{"compound": "C4Cl3CoO4Si", "space_group": "R3, no. 146", "system": "under uniaxial strain of +1.5% in the [11-20] direction, other dimensions fixed", "method": "HSE06+BSE", "E_X (lowest bright state) [eV]": 3.077}
{"compound": "RhSrO6I", "space_group": "P312, no. 149", "method": "HSE06+BSE", "E_X (lowest bright state) [eV]": 2.971}
{"compound": "NiK2H4", "space_group": "I4/mmm, no. 139", "system": "shear strain of +0.75% between the [001] and [100] directions", "method": "HSE06+BSE", "E_X (lowest bright state) [eV]": 1.716}
{"compound": "C5FeO5", "space_group": "C2/c, no. 15", "method": "G0W0+BSE", "E_X (lowest bright state) [eV]": 3.781, "refractive index at 589 nm including excitonic effects": 1.713}
{"compound": "hexagonal NiSrO3", "method": "HSE06+BSE", "E_X (lowest bright state) [eV]": 2.809}
{"compound": "Na2RhO2F", "space_group": "P-3m1", "method": "HSE06+BSE", "E_X (lowest bright state) [eV]": 2.901}